Calculated properties

compound & space group & case & method & remark & result \\
\hline
orthorhombic TiI2Cl & Cmcm & - & r2SCAN+U+rVV10 & - & cell volume per atom 33.3 Å³/atom \\
AgAuSn$_4$ & P4/mmm, no. 123 & - & rVV10 & - & mean density of states in a window of roughly ±0.2 eV centred on E$_F$ 0.615 states/eV per atom \\
Mg$_3$Ta$_6$O$_{11}$ & P$\bar{3}$m1, no. 164 & n-type carriers & r2SCAN with spin–orbit coupling & The undoped crystal's own electrons and holes change the coefficient by 10 μV/K or more up to 10¹⁹ per cm³ at 600 K and up to 10²⁰ at 900 K, and the second set's often at heavier doping and lower temperature too. Those values hang on the gap, and on giving electrons and holes the same relaxation time. r2SCAN usually makes a gap too narrow. HSE06 gives these bands a gap of 1.17 eV & Seebeck coefficient at 600 K and a carrier concentration of 1e+18 cm⁻³ -217 μV/K; Seebeck coefficient at 600 K and a carrier concentration of 1e+19 cm⁻³ -472 μV/K; Seebeck coefficient at 600 K and a carrier concentration of 1e+20 cm⁻³ -314 μV/K; Seebeck coefficient at 600 K and a carrier concentration of 1e+21 cm⁻³ -120 μV/K \\
zinc-blende Si$_{0.5}$Ge$_{0.5}$ & F$\bar{4}$3m, no. 216 & B on the Ge site neighboring B on the Si site (B$_\text{Ge}$–B$_\text{Si}$), an ordered alloy & DFT-HSE06 & - & total magnetic moment in charge state -2 0 Bohr magnetons \\